Simulation summary

According to DFT-r2SCAN, monoclinic AsGa (No. 12) has a unit cell volume of 184.7 Å³, a number of formula units Z of 4 and a volume per atom of 23.09 Å³.